crystal, space group, method, result
YAsS4, P-1, r²SCAN+rVV10, elastic constant (C11) 73.7 GPa; elastic constant (C12) 8.2 GPa; elastic constant (C13) 14.6 GPa; elastic constant (C22) 61.1 GPa; elastic constant (C23) 7.6 GPa; elastic constant (C33) 24.7 GPa
Mg2Ni2Sn, Immm, r2SCAN, elastic constant (C44) 16.5 GPa; elastic constant (C55) 36.8 GPa; elastic constant (C66) 64.9 GPa
BaAl2S4 (barium thioaluminate), Cccm, r²SCAN+rVV10, elastic constant (C11) 110 GPa; elastic constant (C12) 20.9 GPa; elastic constant (C13) 20.3 GPa; elastic constant (C22) 56.5 GPa; elastic constant (C23) 25.9 GPa; elastic constant (C33) 57.6 GPa
C18H18CoN4O6, P-1, r²SCAN+rVV10, elastic constant (C44) 6.6 GPa; elastic constant (C55) 4.6 GPa; elastic constant (C66) 14.8 GPa; elastic constant (C14) -2.2 GPa; elastic constant (C15) -2.9 GPa; elastic constant (C16) 2.0 GPa
Ag2MnAlTe4, I-4, r²SCAN+rVV10, elastic constant (C11) 53.5 GPa; elastic constant (C12) 45.1 GPa; elastic constant (C13) 43.4 GPa; elastic constant (C33) 56.2 GPa; elastic constant (C44) 11.5 GPa; elastic constant (C66) 14.3 GPa
Ni7Pt4, P-1, r2SCAN, elastic constant (C44) 94.9 GPa; elastic constant (C55) 80.7 GPa; elastic constant (C66) 101 GPa; elastic constant (C14) 14.2 GPa; elastic constant (C15) -22.7 GPa; elastic constant (C16) 13.8 GPa
C25H25BrO5, P1, r²SCAN+rVV10, elastic constant (C45) -0.1 GPa; elastic constant (C46) 0.2 GPa; elastic constant (C56) -0.1 GPa
VFe3Ga, Cmcm, r2SCAN, elastic constant (C11) 284 GPa; elastic constant (C12) 111 GPa; elastic constant (C13) 49.6 GPa; elastic constant (C22) 203 GPa; elastic constant (C23) 126 GPa; elastic constant (C33) 270 GPa
Sr2LaIn2Sb4, C2/m, r²SCAN+rVV10, elastic constant (C44) 7.8 GPa; elastic constant (C55) 14.8 GPa; elastic constant (C66) 14.5 GPa; elastic constant (C15) 4.2 GPa; elastic constant (C25) 1.6 GPa; elastic constant (C35) 0.0 GPa
CrIr3, Pmmn, r2SCAN, elastic constant (C44) 184 GPa; elastic constant (C55) 130 GPa; elastic constant (C66) 138 GPa
Y3Mg2Au3Sn, Amm2, r2SCAN, elastic constant (C11) 114 GPa; elastic constant (C12) 69.9 GPa; elastic constant (C13) 67.8 GPa; elastic constant (C22) 122 GPa; elastic constant (C23) 55.5 GPa; elastic constant (C33) 126 GPa
LaPd7Bi2, I4/mmm, r2SCAN, elastic constant (C11) 126 GPa; elastic constant (C12) 105 GPa; elastic constant (C13) 95.5 GPa; elastic constant (C33) 147 GPa; elastic constant (C44) 40.3 GPa; elastic constant (C66) 44.1 GPa
BaSrCa2Zn, P4/mmm, r2SCAN, elastic constant (C11) 32.1 GPa; elastic constant (C12) 10.3 GPa; elastic constant (C13) 9.3 GPa; elastic constant (C33) 32.7 GPa; elastic constant (C44) 8.5 GPa; elastic constant (C66) 9.5 GPa
Ba2NiSn3, Fmmm, r2SCAN, elastic constant (C11) 93.1 GPa; elastic constant (C12) 17.2 GPa; elastic constant (C13) 39.1 GPa; elastic constant (C22) 63.5 GPa; elastic constant (C23) 17.0 GPa; elastic constant (C33) 95.2 GPa
NbSnBi, Fddd, r2SCAN, elastic constant (C11) 178 GPa; elastic constant (C12) 51.8 GPa; elastic constant (C13) 57.0 GPa; elastic constant (C22) 182 GPa; elastic constant (C23) 67.6 GPa; elastic constant (C33) 200 GPa
HfZr3O8, P1, r2SCAN, elastic constant (C45) 0.6 GPa; elastic constant (C46) 0.6 GPa; elastic constant (C56) 1.2 GPa